1. Al3Fe5Ge2 (space group Cmcm, no. 63): r2SCAN magnetic moment 0.00 μB per atom